BaCaHgP₂ (No. 1), P1 chemical order, 57% hetero-pairs by PBEsol -> relative energy vs. Cmc21 ordering 51.01 meV per atom